First-principles data

Formula  Space group  System  Theory  Result
GeVO4  I41md  at 300 K  r²SCAN+U  lattice thermal conductivity within one 100 nm grain (a) 9.9 W/(m K); lattice thermal conductivity within one 100 nm grain (b) 9.9 W/(m K); lattice thermal conductivity within one 100 nm grain (c) 14 W/(m K)
ZnCaBaAs2  Cmc2_1  for T = 300 K  r²SCAN+rVV10  frequency below which heat is carried (50%) 43 cm-1; frequency below which heat is carried (90%) 128 cm-1